Q: What does r²SCAN give for the 119Sn Mössbauer spectrum of Sn₄Cu₄La₃ (Immm)?
A: The mean isomer shift δ with respect to CaSnO₃ or SnO₂ is 1.79 mm/s.

Q: What does r²SCAN give for the 119Sn Mössbauer spectrum of Sn₄Pt₃Rh (P2/m)?
A: The mean isomer shift δ with respect to CaSnO₃ or SnO₂ is 1.76 mm/s.

Q: What does r²SCAN give for the 119Sn Mössbauer spectrum of Rh2Sn3 (P63/mmc)?
A: The mean isomer shift δ with respect to CaSnO₃ or SnO₂ is 1.84 mm/s.

Q: What does r2SCAN+rVV10 give for the 119Sn Mössbauer spectrum of Sn₃As₂Te₂S₄ (R3̄m)?
A: The mean isomer shift δ with respect to CaSnO₃ or SnO₂ is 3.71 mm/s.

Q: What does r²SCAN give for the 119Sn Mössbauer spectrum of Sn₃Gd₅O (I4/mcm)?
A: The mean isomer shift δ with respect to CaSnO₃ or SnO₂ is 1.80 mm/s.

Task: estimate the r²SCAN result for the 119Sn Mössbauer spectrum of Ba2Sn2Ge (C2/m).
Answer: mean isomer shift δ with respect to CaSnO₃ or SnO₂ 2.21 mm/s

Task: estimate the r²SCAN result for the 119Sn Mössbauer spectrum of CsK3Cd2Sn2 (Pm).
Answer: mean isomer shift δ with respect to CaSnO₃ or SnO₂ 2.08 mm/s

Q: What does r²SCAN give for the 119Sn Mössbauer spectrum of Sn₂ZnPtBa (P4/nmm)?
A: The mean isomer shift δ with respect to CaSnO₃ or SnO₂ is 1.87 mm/s.